Calculated properties

1. RbNdTe4 in P4/nbm: HSE (remark: 4f levels left out) computed lowest direct bandgap 1.61 eV
2. Li₄MnFeO₆ in C2: HSE computed lowest direct bandgap 1.91 eV
3. LiNiCoF₆ in P4₂nm: HSE computed lowest direct bandgap 3.07 eV
4. Sr₂SnO(PO₄)₂ in C2/c: HSE computed lowest direct bandgap 5.58 eV, computed E_gap with SO coupling 5.56 eV, computed minimum direct band gap with spin-orbit coupling 5.58 eV
5. SrCoCmO₄ in I4mm: HSE computed lowest direct bandgap 2.69 eV, computed E_gap with SO coupling 2.32 eV
6. rock salt CaTe, cell and ions relaxed in r2SCAN+rVV10: HSE06 with spin-orbit coupling computed lowest direct bandgap 3.26 eV
7. Sr₂FeAuO₆ in C2/m: HSE computed lowest direct bandgap 2.20 eV, computed E_gap with SO coupling 2.07 eV
8. V₂Mo₂O₁₁ in P1: r2SCANh computed lowest direct bandgap 2.51 eV, mass per unit volume 3.97 g/cm³, decomposition energy (negative if stable) 21 meV atom⁻¹
9. Ba₃Sn₄Ge₂ in Pnma: r²SCAN computed lowest direct bandgap 0.47 eV
10. KOH in P2₁/c: HSE computed lowest direct bandgap 5.45 eV
11. PbPdF₅ in C2/c: r²SCAN computed lowest direct bandgap 1.35 eV, computed E_gap with SO coupling 1.28 eV
12. C₁₃H₉ClOS in P2₁: HSE computed lowest direct bandgap 3.25 eV, computed E_gap with SO coupling 2.88 eV
13. U2NpN6 in C2/m: HSE computed lowest direct bandgap 1.42 eV
14. Hg₂Ta₂F₁₁ in C2/c: HSE computed lowest direct bandgap 1.48 eV, computed E_gap with SO coupling 1.51 eV, computed minimum direct band gap with spin-orbit coupling 1.51 eV
15. Cs₂HgSb₄S₈ in P1̄: HSE computed lowest direct bandgap 2.53 eV, computed E_gap with SO coupling 2.47 eV, computed minimum direct band gap with spin-orbit coupling 2.51 eV
16. CaLaAgS3 in Pnma: HSE computed lowest direct bandgap 2.67 eV, computed E_gap with SO coupling 2.63 eV
17. InGaO₃ II, geometry optimized with r2SCAN: r2SCANh computed lowest direct bandgap 3.30 eV [experiment: InGaO3 (β-Ga2O3 type, C2/m): band gap = 3.3 eV (approximate)]
18. C8H14S4 in P-1: HSE computed lowest direct bandgap 4.78 eV, computed E_gap with SO coupling 4.77 eV
19. CrWO₄ in Cmmm: HSE computed lowest direct bandgap 1.59 eV
20. AcFeO₃ in Pm3̄m: HSE computed lowest direct bandgap 3.85 eV, computed E_gap with SO coupling 3.68 eV
21. antiperovskite Ca₃SnO: HSE computed lowest direct bandgap 0.38 eV, computed E_gap with SO coupling 0.24 eV, mass per unit volume 3.76 g/cm³, decomposition energy (negative if stable) -49 meV atom⁻¹
22. La4N2Se2S in C2/m: GW (G0W0@r2SCAN) computed lowest direct bandgap 1.78 eV, VBM quasiparticle weight Z 0.76, renormalisation factor Z at the conduction-band minimum 0.79, computed E_gap with SO coupling 1.76 eV, computed minimum direct band gap with spin-orbit coupling 1.76 eV
23. Ta₂PdS₅ in Cmcm: HSE computed lowest direct bandgap 0.52 eV, computed E_gap with SO coupling 0.50 eV, computed minimum direct band gap with spin-orbit coupling 0.50 eV
24. Na2SmTbSe4 in P2/m: r2SCAN+rVV10 (remark: 4f levels left out) computed lowest direct bandgap 2.10 eV